First-principles data

crystal  symmetry  functional  result
BaLaSe₂  R-3m  r2SCAN+rVV10  partial DOS of Ba 5d states at EF per eV and Ba atom 0.51; partial DOS of La 5d states at EF per eV and La atom 0.89; partial DOS of La 4f states at EF per eV and La atom 0.16; partial DOS of Se 4p states at EF per eV and Se atom 0.053
BaPd₃P₂  C2/m  DFT (r2SCAN)  partial DOS of Ba 5d states at EF per eV and Ba atom 0.34; partial DOS of Pd 4d states at EF per eV and Pd atom 0.39; partial DOS of P 3p states at EF per eV and P atom 0.60
La₅In₃Br  P6₃/mcm  DFT (r2SCAN)  partial DOS of La 5d states at EF per eV and La atom 0.71; partial DOS of La 4f states at EF per eV and La atom 0.084; partial DOS of In 5s states at EF per eV and In atom 0.033; partial DOS of In 5p states at EF per eV and In atom 0.72; partial DOS of Br 4p states at EF per eV and Br atom 0.039
Cu₂O  Imma  DFT (r2SCAN)  partial DOS of Cu 3d states at EF per eV and Cu atom 0.005; partial DOS of O 2p states at EF per eV and O atom 0.003
Sc₄RhCu₃  Pmmm  DFT (r2SCAN)  partial DOS of Sc 3d states at EF per eV and Sc atom 0.77; partial DOS of Rh 4d states at EF per eV and Rh atom 0.42; partial DOS of Cu 3d states at EF per eV and Cu atom 0.13
MnPd8Te2  C2/m  DFT (r2SCAN)  partial DOS of Mn 3d states at EF per eV and Mn atom 0.15; partial DOS of Pd 4d states at EF per eV and Pd atom 0.30; partial DOS of Te 5s states at EF per eV and Te atom 0.048; partial DOS of Te 5p states at EF per eV and Te atom 0.46
YSb₂  C2/m  r2SCAN+rVV10  partial DOS of Y 4d states at EF per eV and Y atom 0.17; partial DOS of Sb 5s states at EF per eV and Sb atom 0.025; partial DOS of Sb 5p states at EF per eV and Sb atom 0.28
La6Ag5Sn  Immm  DFT (r2SCAN)  partial DOS of La 5d states at EF per eV and La atom 1.51; partial DOS of La 4f states at EF per eV and La atom 0.11; partial DOS of Ag 4d states at EF per eV and Ag atom 0.091; partial DOS of Sn 5s states at EF per eV and Sn atom 0.027; partial DOS of Sn 5p states at EF per eV and Sn atom 0.30
ZrTi₂Sb₃  Pmc2₁  DFT (r2SCAN)  partial DOS of Zr 4d states at EF per eV and Zr atom 0.69; partial DOS of Ti 3d states at EF per eV and Ti atom 0.60; partial DOS of Sb 5s states at EF per eV and Sb atom 0.004; partial DOS of Sb 5p states at EF per eV and Sb atom 0.092
SrRuIrGe2  I-4m2  DFT (r2SCAN)  partial DOS of Sr 4d states at EF per eV and Sr atom 0.33; partial DOS of Ru 4d states at EF per eV and Ru atom 0.76; partial DOS of Ir 5d states at EF per eV and Ir atom 0.33; partial DOS of Ge 4s states at EF per eV and Ge atom 0.052; partial DOS of Ge 4p states at EF per eV and Ge atom 0.23
Y₃Cu₄Si₄  Immm  DFT (r2SCAN)  partial DOS of Y 4d states at EF per eV and Y atom 0.75; partial DOS of Cu 3d states at EF per eV and Cu atom 0.11; partial DOS of Si 3p states at EF per eV and Si atom 0.31
VCr₂B₆  P6/mmm  DFT (r2SCAN)  partial DOS of V 3d states at EF per eV and V atom 0.68; partial DOS of Cr 3d states at EF per eV and Cr atom 0.61; partial DOS of B 2p states at EF per eV and B atom 0.083
Sr₃PtIn  C2/m  DFT (r2SCAN)  partial DOS of Sr 4d states at EF per eV and Sr atom 0.42; partial DOS of Pt 5d states at EF per eV and Pt atom 0.065; partial DOS of In 5s states at EF per eV and In atom 0.038; partial DOS of In 5p states at EF per eV and In atom 0.76
ErIr₃B₂  P6/mmm  DFT (r2SCAN)  partial DOS of Er 5d states at EF per eV and Er atom 0.18; partial DOS of Ir 5d states at EF per eV and Ir atom 0.33; partial DOS of B 2p states at EF per eV and B atom 0.13
ZrFe4Sb  F-43m  DFT (r2SCAN)  partial DOS of Zr 4d states at EF per eV and Zr atom 0.13; partial DOS of Fe 3d states at EF per eV and Fe atom 0.25; partial DOS of Sb 5s states at EF per eV and Sb atom 0.001; partial DOS of Sb 5p states at EF per eV and Sb atom 0.013
LaMnFeGe₂  I-4m2  DFT (r2SCAN)  partial DOS of La 5d states at EF per eV and La atom 0.23; partial DOS of La 4f states at EF per eV and La atom 0.034; partial DOS of Mn 3d states at EF per eV and Mn atom 0.18; partial DOS of Fe 3d states at EF per eV and Fe atom 0.32; partial DOS of Ge 4s states at EF per eV and Ge atom 0.007; partial DOS of Ge 4p states at EF per eV and Ge atom 0.085
Y5PTe4  I4/mmm  r2SCAN+rVV10  partial DOS of Y 4d states at EF per eV and Y atom 0.66; partial DOS of P 3p states at EF per eV and P atom 0.053; partial DOS of Te 5s states at EF per eV and Te atom 0.006; partial DOS of Te 5p states at EF per eV and Te atom 0.086
Sr₄Ag₂Au₅  P2/m  DFT (r2SCAN)  partial DOS of Sr 4d states at EF per eV and Sr atom 0.39; partial DOS of Ag 4d states at EF per eV and Ag atom 0.030; partial DOS of Au 5d states at EF per eV and Au atom 0.040
Pd3Pt2Ga2  C2/m  DFT (r2SCAN)  partial DOS of Pd 4d states at EF per eV and Pd atom 0.42; partial DOS of Pt 5d states at EF per eV and Pt atom 0.38; partial DOS of Ga 4s states at EF per eV and Ga atom 0.070; partial DOS of Ga 4p states at EF per eV and Ga atom 0.30
Sc₅MgZr₄  P4/mmm  DFT (r2SCAN)  partial DOS of Sc 3d states at EF per eV and Sc atom 0.79; partial DOS of Zr 4d states at EF per eV and Zr atom 1.04
Zr₃Au₂Ga₄  C2/m  DFT (r2SCAN)  partial DOS of Zr 4d states at EF per eV and Zr atom 0.91; partial DOS of Au 5d states at EF per eV and Au atom 0.13; partial DOS of Ga 4s states at EF per eV and Ga atom 0.011; partial DOS of Ga 4p states at EF per eV and Ga atom 0.19
TaZnGa  Amm2  DFT (r2SCAN)  partial DOS of Ta 5d states at EF per eV and Ta atom 0.42; partial DOS of Zn 3d states at EF per eV and Zn atom 0.010; partial DOS of Ga 4s states at EF per eV and Ga atom 0.007; partial DOS of Ga 4p states at EF per eV and Ga atom 0.080
NbFe₂Pt₃  P4/mmm  DFT (r2SCAN)  partial DOS of Nb 4d states at EF per eV and Nb atom 0.57; partial DOS of Fe 3d states at EF per eV and Fe atom 0.64; partial DOS of Pt 5d states at EF per eV and Pt atom 0.19
NiCu₅Ge₂  Pbam  DFT (r2SCAN)  partial DOS of Ni 3d states at EF per eV and Ni atom 0.62; partial DOS of Cu 3d states at EF per eV and Cu atom 0.13; partial DOS of Ge 4s states at EF per eV and Ge atom 0.091; partial DOS of Ge 4p states at EF per eV and Ge atom 0.50